First-principles data

MnFe₃Te₄ [Cm]; r2SCAN meta-GGA; stiffness matrix element C11 48.0 GPa; stiffness matrix element C12 12.9 GPa; stiffness matrix element C13 18.5 GPa; stiffness matrix element C22 49.4 GPa; stiffness matrix element C23 18.3 GPa; stiffness matrix element C33 46.7 GPa
NdCrS₃ [Pnma]; r2SCAN meta-GGA; stiffness matrix element C44 59.7 GPa; stiffness matrix element C55 54.9 GPa; stiffness matrix element C66 70.7 GPa
Sn4Sb2TeSe [Fmm2]; r2SCAN+rVV10; stiffness matrix element C11 75.7 GPa; stiffness matrix element C12 26.3 GPa; stiffness matrix element C13 43.5 GPa; stiffness matrix element C22 103 GPa; stiffness matrix element C23 25.1 GPa; stiffness matrix element C33 66.5 GPa
quadruple perovskite TmCu₃Mn₄O₁₂; r2SCAN+U; stiffness matrix element C11 361 GPa; stiffness matrix element C12 155 GPa; stiffness matrix element C44 112 GPa